r2SCAN gives Ca4Th3PuN8 (R-3m) a site moments (Pu) of 3.70 μB.
r2SCAN predicts that FeNi2 (Cmcm, orthorhombic) has a site moments (Fe) of 2.90 μB.
r2SCAN+rVV10 predicts that C18H20B2F6MnN12Sb (P-1) has a site moments (Mn) of 1.61 μB.
r2SCAN+U+rVV10 gives K2MnI5 (I4mm, tetragonal) a site moments (Mn) of 4.28 μB.
r2SCAN+rVV10 predicts that LaCeSe2S (Cmcm, orthorhombic) has a site moments (Ce) of 0.99 μB.
r2SCAN predicts that TaMnPt2 (P4/mmm, tetragonal) has a site moments (Ta) of -0.72 μB and a site moments (Mn) of 3.11 μB.
r2SCAN gives Ta2MnCo (Fm-3m, cubic) a site moments (Ta) of 0.05 μB, a site moments (Mn) of 0.13 μB and a site moments (Co) of 1.58 μB.
r2SCAN predicts that LaTa4O12 (Im-3m) has a site moments (O) of 0.09 μB.
r2SCAN+U predicts that LiBaCeBr6 (P-31c) has a site moments (Ce) of 1.01 μB.
r2SCAN gives TiFe2Al5 (I4/mmm, tetragonal) a site moments (Ti) of -0.03 μB and a site moments (Fe) of 2.47 μB.
r2SCAN predicts that Ba2Sr3Mg3 (Immm, orthorhombic) has a site moments (Ba) of -0.03 μB.
r2SCAN+rVV10 predicts that C18H28CuN6O10 (P-1, triclinic) has a site moments (Cu) of 0.64 μB.